Calculated properties

r²SCAN+SOC gives PtCa2Si (R3m, #160) a N(E) within ~0.4 eV of E_F of 0.616 states/eV per atom.
r²SCAN+U gives TiNiTl2O6 (C2/m, #12) a m_e* of 0.36 m0.
r2SCAN meta-GGA gives Au2MgBa6 (Immm, #71) an avg. Bader charge (Ba) of 0.81 e, an avg. Bader charge (Mg) of -1.47 e and an avg. Bader charge (Au) of -1.58 e.
r2SCAN meta-GGA gives glaserite-type K3Na(SeO4)2 (P-3m1) a VB1–VB2 splitting of 0.00 eV.
r2SCAN meta-GGA gives Ti2Sr5N6 (P-1, #2) a second-order elastic constant C44 of 39.6 GPa, a second-order elastic constant C55 of 41.4 GPa, a second-order elastic constant C66 of 38.8 GPa, a second-order elastic constant C14 of -1.8 GPa, a second-order elastic constant C15 of 7.3 GPa and a second-order elastic constant C16 of -2.3 GPa.
r2SCAN meta-GGA predicts that Co2Tb2I (P63/mmc, #194) has a F_vib(50 K) of 22 meV/atom, a F_vib(100 K) of 15 meV/atom, a F_vib(200 K) of -11 meV/atom, a F_vib(298 K) of -49 meV/atom, a F_vib(600 K) of -209 meV/atom and a F_vib(1000 K) of -481 meV/atom.
r2SCAN meta-GGA gives ZrAgLiF6 (P-31c, #163) an Ag 4d PDOS per atom integrated over occupied states of 10, a VBM-referenced center of mass of the occupied Ag 4d partial DOS of -0.53 eV, a Zr 4d PDOS per atom integrated over occupied states of 1.5, a VBM-referenced center of mass of the occupied Zr 4d partial DOS of -5.20 eV, a F 2p PDOS per atom integrated over occupied states of 5.6 and a VBM-referenced center of mass of the occupied F 2p partial DOS of -4.12 eV.
r2SCAN meta-GGA predicts that NbTi3B4 (Pm, #6) has an average atomic basin volume of titanium from Bader analysis of 9.6 Å³, an average atomic basin volume of niobium from Bader analysis of 13.9 Å³ and an average atomic basin volume of boron from Bader analysis of 11.0 Å³.
r2SCAN meta-GGA gives Cu4Pd8Ca (I4/mmm, #139) an avg. Bader charge (Ca) of 1.44 e, an avg. Bader charge (Pd) of -0.26 e and an avg. Bader charge (Cu) of 0.16 e.
HSE06 with spin–orbit coupling gives PdLaAs (P63/mmc, #194) a thermoelectric power of the undoped crystal at 600 K of -2 uV/K.
r2SCAN meta-GGA gives RuNb2Ta2 (I4/mmm, #139) a bulk modulus K of 219 GPa.
r2SCAN meta-GGA gives Ir3CeSi2 (Imma, #74) a ρλ along the worst axis of 48.2 ×10⁻¹⁶ Ω m² and a charge-current spin polarization P_j of -53 %.
r2SCAN meta-GGA predicts that Pd4RhLa2Sb3 (P-4m2, #115) has a real part of the dielectric function at 633 nm of -1.1 and an ε″(633 nm) of 12.
r²SCAN with HSE06 band edges gives an aluminum-on-tin substitution in SnTiO4 (I41md, #109) a zero-phonon line (ZPL) for electron capture at q = 0 of 2.77 eV, a relaxation energy E_rel (electron capture, initial charge 0) of 1.07 eV, a ⟨ħω⟩ (e⁻ capture, initial q = 0) of 57 meV, a lower bound on the Huang–Rhys factor S for electron capture in charge state 0 of 18.9, a classical electron capture barrier for charge state 0 of 0.67 eV and a PL band maximum ħω_max for radiative capture of a CBM electron in charge state 0 of 1.70 eV.
PBEsol+DMFT predicts that cubic MoBaO3 has a maximum PM-phase persistent d-shell moment of 0.582 μB, a largest instantaneous d-shell magnetic moment of 1.801 μB and a quasiparticle mass enhancement of 1.597.
r2SCAN meta-GGA predicts that IrMgSrGe2 (I-4m2, #119) has a ΔE_f of -0.52 eV/atom.
r2SCAN meta-GGA predicts that AuVNb2N (P4/mmm, #123) has a lightness (L*) of 79, a colour parameter a* of 0.00, a b* of -3 and a CIELAB chroma C* of 3.
r²SCAN+U shifted to the HSE06 gap gives Cs2Mn(SO4)2·6H2O (P21/c) a long-wavelength refractive index of 1.52, an ε_∞ of 2.30, a refractive index n (λ = 589 nm) of 1.53, an optical anisotropy Δn in the long-wavelength limit of 0.011, a Δn(589 nm) of 0.011 and an Abbe number (ν_d) of 77. In experiments on it, the refractive index is 1.4966 (Tutton salt, single crystal, at 589.3 nm, middle principal value, 298 K, prism method) and the size of the birefringence is 0.0079 (monoclinic Tutton's salt, single crystal, at 589 nm).
r2SCAN meta-GGA gives GaMoTiC (P63mc, #186) an electric field gradient V_zz at Ti of 2.51 ×10²¹ V/m², a Ti-site field-gradient asymmetry parameter of 0.00, a Ti quadrupolar coupling constant C_Q (absolute value) of 15.0 MHz, a maximum titanium nuclear quadrupole resonance (NQR) frequency of 3.22 MHz, an electric field gradient V_zz at Mo of -0.62 ×10²¹ V/m² and a Mo-site field-gradient asymmetry parameter of 0.00.
r2SCAN meta-GGA predicts that Hf2Sn (I4/mcm) has a V/N of 22.1 Å³/atom.
r2SCAN meta-GGA gives Sn2Cu2Mg2Ca (R-3m, #166) an electric field gradient V_zz at Sn of 3.85 ×10²¹ V/m² and a Sn-site field-gradient asymmetry parameter of 0.00.
r²SCAN+U+rVV10 predicts that CuAg2CeCl8 (P-1, #2) has a magnetic moment per atom of 0.00 μB per atom.
r²SCAN+rVV10 gives the (010) facet of Bi3SrBa (Pnna, #52) a specific surface energy of 0.57 J/m^2.
r2SCAN meta-GGA gives Ag3SbF12 (P-1, #2) an average phonon frequency of the Ag atoms of 162 1/cm, an average phonon frequency of the Sb atoms of 240 1/cm and an average phonon frequency of the F atoms of 283 1/cm.